We ran r²SCAN on AuO in I4$_1$/a, No. 88 and found that its hull distance is 39 meV/atom, its cohesive energy per atom is 3.21 eV per atom, its mass per unit volume is 12.39 g/cm3 and its ΔE$_f$ with SOC is -0.089 eV per atom.
When Na5Ti2S6 in C2/c is calculated with r²SCAN, the hull distance is 34 meV/atom, the cohesive energy per atom is 3.97 eV per atom and the mass per unit volume is 2.12 g/cm3.
When Mn$_2$HfSnO$_6$ in R3, No. 146 is calculated with r2SCAN+U, the hull distance is 21 meV/atom, the mass per unit volume is 6.99 g/cm3 and the ΔE$_f$ with SOC is -2.537 eV per atom.
We ran r²SCAN on K$_3$In(AsO$_4$)$_2$ in C2/m, No. 12 and found that its hull distance is 0.0 meV/atom, its cohesive energy per atom is 4.21 eV per atom and its mass per unit volume is 3.96 g/cm3.
We ran r2SCAN+U on Ni$_2$P$_3$O$_{10}$ in P2$_1$/m, No. 11 and found that its hull distance is 66 meV/atom and its mass per unit volume is 3.63 g/cm3.
We ran r2SCAN+U on GeWO$_4$ in C2/c, No. 15 and found that its hull distance is 239 meV/atom and its mass per unit volume is 6.96 g/cm3.
When C$_{13}$H$_{20}$N$_2$O$_5$ in C2/c, No. 15 is calculated with r2SCAN+rVV10, the hull distance is 174 meV/atom, the cohesive energy per atom is 4.60 eV per atom and the mass per unit volume is 1.41 g/cm3.
We ran r²SCAN on Ba$_2$InRuO$_6$ in P$\bar{3}$m1, No. 164 and found that its hull distance is 29 meV/atom, its cohesive energy per atom is 5.17 eV per atom and its mass per unit volume is 6.77 g/cm3.
When Sr$_2$V$_3$O$_8$(OH) in P2$_1$/m, No. 11 is calculated with r2SCAN+U, the hull distance is 0.0 meV/atom and the mass per unit volume is 4.15 g/cm3.
We ran r2SCAN+rVV10 on Na2CaPuSe4 in P2/m, #10 and found that its hull distance is 12 meV/atom, its cohesive energy per atom is 4.10 eV per atom, its mass per unit volume is 5.22 g/cm3 and its ΔE$_f$ with SOC is -1.734 eV per atom.
We ran r2SCAN+U on MnRhTaO$_6$ in P4$_2$nm, No. 102 and found that its hull distance is 22 meV/atom, its mass per unit volume is 7.62 g/cm3 and its ΔE$_f$ with SOC is -2.139 eV per atom.
When CaCdCl$_4$ in P2/m, No. 10 is calculated with r2SCAN+rVV10, the hull distance is 29 meV/atom, the cohesive energy per atom is 3.55 eV per atom and the mass per unit volume is 3.12 g/cm3.
When K$_3$In$_4$Br$_8$ in C2/m, No. 12 is calculated with r2SCAN+rVV10, the hull distance is 91 meV/atom, the cohesive energy per atom is 2.87 eV per atom and the mass per unit volume is 3.65 g/cm3.
We ran r²SCAN on CaAg2(SeO3)2 in C2/m and found that its hull distance is 78 meV/atom, its cohesive energy per atom is 3.87 eV per atom and its mass per unit volume is 5.35 g/cm3.
When C$_9$H$_7$FN$_2$O in P2$_1$2$_1$2$_1$, No. 19 is calculated with r2SCAN+rVV10, the hull distance is 292 meV/atom, the cohesive energy per atom is 5.15 eV per atom and the mass per unit volume is 1.61 g/cm3.
When Cu$_2$ZrTeSeS in C2/m, No. 12 is calculated with r²SCAN, the hull distance is 33 meV/atom, the cohesive energy per atom is 4.39 eV per atom, the mass per unit volume is 5.52 g/cm3 and the ΔE$_f$ with SOC is -0.846 eV per atom.